DFT results

Within DFT (PBEsol), SrZnGaN (P4/nmm) (remark: doubtful) is found to have an average DOS within approximately ±0.2 eV of the Fermi level of 0.264 states/eV per atom.
ordered Cd0.5Zn0.5Se (I-42d) (300 K) was studied in r²SCAN+rVV10, where its frequency at which the normalised accumulated lattice thermal conductivity reaches 50% equals 29 1/cm and its frequency at which the normalised accumulated lattice thermal conductivity reaches 90% equals 82 1/cm.
Within hybrid DFT (HSE06), Ba2PdPtH8 (C2/m) is found to have a me* of 0.36 m0.
RbTaSCl4 (C2) was studied in r²SCAN+D3(BJ), where its me* equals 1.64 m0.
Within r²SCAN+rVV10, amorphous Ge0.14As0.26S0.6 (remark: a learned potential made the glass) is found to have a dens. of 2.97 g/cm³.
Within hybrid DFT (HSE06), BaSr2Au3O6 (C2/m) is found to have a volume of 21.1 Å³/atom.
Within HSE06+D3(BJ), Sr7CaP4 (R3m) is found to have a formation energy of -0.94 eV/atom.
ZnSiN2 (010)/t-HfO2 (100), coincidence cell 2 was studied in r²SCAN+rVV10, where its interface separation energy equals 1.95 J m-2, its shortest nearest-neighbour distance across the interface equals 1.62 angstrom and its interfacial dipole equals 2.13 eV.
Within hybrid DFT (HSE06), a calcium-on-zirconium substitution complexed with a vacant oxygen site in monoclinic ZrO2 (P21/c) (remark: shallow levels aren't counted) is found to have a min. stable charge state of -2 e.
Within DFT (r2SCAN), YFeRu (Imma) is found to have a magnetic moment of 0.91 Bohr magnetons per atom.
Within MACE-MPA-0 (machine-learned potential), WAlF6 (Fm-3m) is found to have a longitudinal sound velocity vl (polycrystalline) of 6.037 km/s, an isotropic aggregate VS of 3.138 km/s and an elastic Debye temperature θD of 421.1 K.
LaYS3 (Pnma) was studied in hybrid DFT (HSE06), where its optical permittivity ε_opt equals 5.89, its index of refraction equals 2.43, its linear birefringence equals 0.072, its reflectivity below the band gap equals 0.173 and its electronic part of the polarisability (αel) equals 18.5 Å³ per formula unit.